According to PBEsol, SmBiW2O9 (Pnma) has a cell volume (52 atoms) of 728.5 Å³ and a volume per atom of 14.01 Å³.
At the r2SCAN+U+rVV10 level, VBa3O5 (No. 140) shows a cell volume of 618.1 Å³, a number of atoms in the cell of 36 and a volume per atom of 17.17 Å³.
At the r²SCAN level, Cd2NiRh (No. 123) shows a cell volume (4 atoms) of 62.16 Å³.
According to r²SCAN, SnBa2O2Se2 (No. 11) has a cell volume (Z = 2) of 349.1 Å³.
At the rVV10 level, Sn3MgO4 (No. 107) shows a cell volume of 291.5 Å³, a number of formula units Z of 2 and a volume per atom of 18.22 Å³.
At the SOGGA level, RuTa2Ti (No. 71) shows a cell volume of 127.4 Å³ and a number of atoms in the cell of 8.
According to rVV10, diindium pentatelluride(II) has a cell volume of 3012 Å³, a number of atoms in the cell of 84 and a volume per atom of 35.86 Å³.
At the PET-OMat-S (machine-learned potential) level, PbCdSn2Se4 (C2/m) shows a cell volume of 439.4 Å³ and a number of formula units Z of 2.
According to r²SCAN, Al2Ni2La3 (No. 57) has a cell volume (Z = 4) of 645.7 Å³.
At the r2SCAN+rVV10 level, RbSc2Cl2F5 (I4/mmm) shows a cell volume (20 atoms) of 380.8 Å³.
According to r2SCAN+U, V2TaO6 (No. 38) has a cell volume of 383.8 Å³ and a number of formula units Z of 4.
At the MACE-MPA-0 (machine-learned potential) level, platinum shows a cell volume of 62.88 Å³, a number of atoms in the cell of 4 and a volume per atom of 15.72 Å³.